DFT results

compound	space group	case	method	electronic specific heat coefficient [mJ/(mol K²)]
TiTaO4 (titanium tantalum oxide)	P2/c	(0 0 1) surface plane, slab thickness = 5.0 Å	PBEsol+DMFT	24.330
Ni-Pd compound NiPd5	Cmmm	-	PBEsol+DMFT	30.870
WCo8	I4/mmm	-	PBEsol+DMFT	69.147
Fe-Ga compound FeGa4	P4/mmm	-	PBEsol+DMFT	31.415
Ti2CoAl5	P4/mmm	at 1.5 GPa	PBEsol+DMFT	20.240
layered MoLiO2	R-3m	-	PBEsol+DMFT	2.572
Mo-Cu-Co compound Mo2CuCo5	Amm2	-	PBEsol+DMFT	13.800
TiWSi2C4	P3m1	30% unlike-species pairs, P3m1 ordering	PBEsol+DMFT	4.648
ZrNiSi	I4/mmm	(001) surface, 6.5 Å film	PBEsol+DMFT	15.834
Ni-Al compound Ni2Al3	I4/mmm	-	PBEsol+DMFT	2.985
Mo2Si (molybdenum silicide)	I4/mmm	-	PBEsol+DMFT	4.731
Ni5SnSe2	I4/mmm	-	PBEsol+DMFT	14.672
Ti4B2SnPb	P2/m	-	PBEsol+DMFT	5.776
Co-Pd compound Co7Pd	P-6m2	-	PBEsol+DMFT	151.04
manganese aluminum (MnAl)	Pm-3m	-	PBEsol+DMFT	43.18
Hf-Mn-Rh compound Hf2MnRh	P4/mmm	-	PBEsol+DMFT	2.720